Simulation summary

r2SCAN+rVV10 with HSE06 band edges predicts that a GeTe(110) (Fm-3m)/InNbO4(110) (P2/c) heterostructure has a valence offset (film less substrate) of 3.95 eV and a conduction offset (film less substrate) of -0.64 eV.

r2SCAN+rVV10 with HSE06 band edges gives a LiI(110) (Fm-3m)/Lu2O3(110) (Ia-3) heterostructure a valence offset (film less substrate) of 1.20 eV and a conduction offset (film less substrate) of 0.446 eV.

r2SCAN+rVV10 with HSE06 band edges predicts that an AlGaN2(010) (Pmc2_1) [wurtzite (10-10)]/LaCuOSe(101) (P4/nmm) heterostructure has a valence offset (film less substrate) of -1.81 eV and a conduction offset (film less substrate) of -0.04 eV.

r2SCAN+rVV10 with HSE06 band edges predicts that a CaF2(111) (Fm-3m)/NaF(100) (Fm-3m) heterostructure has a valence offset (film less substrate) of -0.905 eV and a conduction offset (film less substrate) of -0.249 eV.

r2SCAN+rVV10 with HSE06 band edges predicts that P43212 ZnP2(001) on R-3 MnTiO3(10-14) has a valence offset (film less substrate) of 1.29 eV and a conduction offset (film less substrate) of 0.06 eV.

r2SCAN+rVV10 with HSE06 band edges predicts that a Bi4Ge3O12(100) (I-43d)/Rb2TeCl6(100) (Fm-3m) heterostructure has a valence offset (film less substrate) of -1.28 eV.

HSE06 predicts that a CdS(110) (F-43m)/CuBr(110) (F-43m) heterostructure (remark: not checked against measurements) has a valence offset (film less substrate) of -1.09 eV and a conduction offset (film less substrate) of -1.16 eV.

r2SCAN+rVV10 with HSE06 band edges gives a Tm2O2S(0001) (P-3m1)/SrS2(100) (I4/mcm) heterostructure (remark: 4f levels left out) a valence offset (film less substrate) of -1.38 eV and a conduction offset (film less substrate) of 0.378 eV.

r2SCAN+rVV10 with HSE06 band edges predicts that a CsS(011) (Immm)/ZnO(11-20) (P6_3mc) heterostructure has a valence offset (film less substrate) of 1.37 eV and a conduction offset (film less substrate) of 1.56 eV.

r2SCAN+rVV10 gives a CuAlS2(103) (I-42d)/CuInS2(103) (I-42d) heterostructure (remark: not checked against measurements) a valence offset (film less substrate) of -0.22 eV and a conduction offset (film less substrate) of 1.67 eV.

r2SCAN+rVV10 with HSE06 band edges gives I4/mmm BaO2(110) on I-42d AgInS2(110) a valence offset (film less substrate) of -0.71 eV and a conduction offset (film less substrate) of 1.69 eV.

r2SCAN+rVV10 with HSE06 band edges gives a LiRhO2(0001) (R-3m)/Al2O3(01-12) (R-3c) heterostructure a valence offset (film less substrate) of 1.98 eV and a conduction offset (film less substrate) of -2.83 eV.